Calculations on AuPt3 (No. 47) (on the lattice of RhPt3) with PBEsol+SOC yield a density of states within about 0.2 eV of the Fermi level of 1.126 states/eV per atom and a mean Fermi velocity of 3.301 10⁵ m/s.